DFT results

## magnesium tin nitride (MgSnN2) (space group R3m, no. 160)
LDA results
unit cell volume (hexagonal axes): 164.5 Å³
number of atoms in the cell: 12
volume per atom: 13.71 Å³

## Ni-In compound Ni13In9 (space group P-3m1, no. 164)
r2SCAN results
cell volume (22 atoms): 319.4 Å³
volume per atom: 14.52 Å³

## α-Sn (space group Fd-3m)
r2SCAN+rVV10 results
volume of the unit cell (8 atoms): 279.3 Å³
volume per atom: 34.91 Å³

## PbV2O6 (space group C2/c)
r2SCAN+rVV10 results
unit cell volume (36 atoms): 440.6 Å³
volume per atom: 12.24 Å³